Simulation summary

Bi3Te2Se in P-3m1 | r²SCAN+rVV10 | bulk elastic modulus 34 GPa
Nb2Rh2InSb in I-42d | r2SCAN | bulk elastic modulus 167 GPa